Calculated properties

At the r²SCAN level, Ba2Cu2ZrS5 (space group No. 12) shows a mean on-site interatomic force constant (IFC) for Ba of 73 N/m, a mean on-site interatomic force constant (IFC) for Cu of 68 N/m, a mean on-site interatomic force constant (IFC) for Zr of 126 N/m and a mean on-site interatomic force constant (IFC) for S of 112 N/m.

At the r2SCAN+rVV10 level, TbZrSb (space group I4/mmm) shows a number of 5d electrons per terbium atom in filled states of 2.3, an occupied Tb 5d band center relative to the Fermi level of -1.86 eV, a number of 4d electrons per zirconium atom in filled states of 3.2, an occupied Zr 4d band center relative to the Fermi level of -1.45 eV, a number of 5s electrons per antimony atom in filled states of 1.4 and an occupied Sb 5s band center relative to the Fermi level of -9.91 eV.